Computed values

We ran r2SCAN on ordered CdTe0.5Se0.5 [I-42d, no. 122] and found that its rms displacement of Se along one axis at 0 K is 4.6 pm, its rms displacement of Se along one axis at 300 K is 12.8 pm, its rms displacement of Cd along one axis at 0 K is 4.8 pm, its rms displacement of Cd along one axis at 300 K is 15.0 pm, its rms displacement of Te along one axis at 0 K is 4.2 pm and its rms displacement of Te along one axis at 300 K is 13.0 pm.
When M'-yttrium tantalate [P2/c, no. 13] is calculated with r2SCAN, the rms displacement of O along one axis at 0 K is 5.4 pm, the rms displacement of O along one axis at 300 K is 7.9 pm, the rms displacement of Y along one axis at 0 K is 3.5 pm, the rms displacement of Y along one axis at 300 K is 6.6 pm, the rms displacement of Ta along one axis at 0 K is 2.7 pm and the rms displacement of Ta along one axis at 300 K is 6.1 pm.
We ran r2SCAN on ilmenite-type VCuO3 [R-3, no. 148] and found that its rms displacement of O along one axis at 0 K is 5.5 pm, its rms displacement of O along one axis at 300 K is 8.2 pm, its rms displacement of V along one axis at 0 K is 3.8 pm, its rms displacement of V along one axis at 300 K is 7.0 pm, its rms displacement of Cu along one axis at 0 K is 4.5 pm and its rms displacement of Cu along one axis at 300 K is 9.0 pm.